MnP-type FeP (space group Pnma)
functional: LDA
volume of the conventional unit cell (8 atoms): 86.02 Å³

cubic PrCd3 (space group Fm-3m)
functional: r²SCAN
volume of the conventional unit cell (16 atoms): 386.7 Å³

monoclinic V3Zn6Al2Ga (space group C2/m)
functional: SOGGA11
volume of the conventional unit cell (Z = 2): 358.4 Å³
volume per atom: 14.93 Å³

trigonal NbSi3C2Ge2 (space group P3m1)
functional: GGA-PBEsol
volume of the conventional unit cell (Z = 2): 229.5 Å³

cubic VNi2Al (space group Fm-3m)
functional: PET-OMat-S (machine-learned potential)
volume of the conventional unit cell (16 atoms): 193.6 Å³

Ti2WB2 (space group P4/mbm)
functional: GGA-PBEsol
volume of the conventional unit cell: 112.7 Å³
number of formula units Z: 2

rocksalt PbTe (space group Fm-3m)
functional: r²SCAN
volume of the conventional unit cell (Z = 4): 277.7 Å³
volume per atom: 34.72 Å³

hexagonal Sc7B10S2 (space group P-6m2)
functional: r²SCAN
volume of the conventional unit cell (Z = 1): 218.9 Å³

orthorhombic Pb3SnS4 (space group Pmm2)
functional: PET-OMAD-S (machine-learned potential)
volume of the conventional unit cell (Z = 1): 202.4 Å³

Bi2Ta3Te5 (space group I-43m)
functional: r2SCAN+rVV10
volume of the conventional unit cell: 981.6 Å³
number of formula units Z: 4

monoclinic YSc2Al2GaN6 (space group C2)
functional: MACE-MPA-0 (machine-learned potential)
volume of the conventional unit cell: 260.5 Å³
number of formula units Z: 2

tetragonal Ge2ClF5 (space group I4mm)
functional: HSE
volume of the conventional unit cell: 295.1 Å³
number of formula units Z: 2

tetragonal Ta3Mo5 (space group P4/mmm)
functional: SG4
volume of the conventional unit cell: 129.0 Å³
number of atoms in the cell: 8
volume per atom: 16.12 Å³

A15 V3Ga
functional: MACE-MPA-0 (machine-learned potential)
volume of the conventional unit cell (Z = 2): 109.3 Å³

LiAgCrO4 (space group I-4)
functional: GGA-PBEsol
volume of the conventional unit cell (14 atoms): 200.0 Å³

rhombohedral Y3C2 (space group R-3m)
functional: SevenNet-0 (machine-learned potential)
volume of the conventional unit cell (hexagonal axes): 313.1 Å³
number of atoms in the cell: 15

monoclinic Be2SiO4 (space group Pc)
functional: r²SCAN
volume of the conventional unit cell (Z = 2): 121.7 Å³
volume per atom: 8.690 Å³

cubic Ca2Ta2O7 (space group Fd-3m)
functional: PW91+U
volume of the conventional unit cell: 1165 Å³
number of atoms in the cell: 88
volume per atom: 13.24 Å³

orthorhombic Ag2SnSSe2 (space group Cmc21)
functional: optPBE-vdW
volume of the conventional unit cell: 666.2 Å³
number of atoms in the cell: 24

triclinic Fe3Mo2O10 (space group P-1)
functional: r2SCAN+U
volume of the conventional unit cell (Z = 1): 203.4 Å³
volume per atom: 13.56 Å³

trigonal RuCoNiAl6 (space group P3m1)
functional: GGA-PBEsol
volume of the conventional unit cell (9 atoms): 138.7 Å³

tetragonal TaNi2Cu (space group I4/mmm)
functional: GGA-PBEsol
volume of the conventional unit cell: 97.83 Å³
number of atoms in the cell: 8

CoTiSn (space group P63/mmc)
functional: GGA-PBE
volume of the conventional unit cell: 94.08 Å³
number of atoms in the cell: 6
volume per atom: 15.68 Å³

tetragonal BaPbV2O6 (space group I4mm)
functional: r²SCAN
volume of the conventional unit cell: 272.4 Å³
number of formula units Z: 2